Compound, Space group, Case, Method, Remark, γ [mJ/(mol K²)]
NiPt3, P4/nmm, on the lattice of IrPt3, PBEsol+DMFT, -, 27.024
Ni7FeB4, Cmm2, "[001], [010] shear strain component = +3%", PBEsol+DMFT, -, 36.73
RhScMg, P-62m, -, PBEsol+DMFT, -, 4.347
Nb2MnIn, P4/mmm, -1.5% biaxial strain in the (001) plane, PBEsol+DMFT, -, 10.612
VMn2Co, Fm-3m, -, PBEsol+DMFT, -, 157.32
MoCl4, C2/m, -, PBEsol+DMFT, -, 14.120
Cu10PtCo, C2/m, at 6 gigapascals, PBEsol+DMFT, -, 46.33
ReNb2ZrS8, P3m1, "+1.6% biaxial strain parallel to (0001), zero out-of-plane strain", PBEsol+DMFT, "doubtful: the k-mesh, or the interpolation on it, may be too coarse", 23.78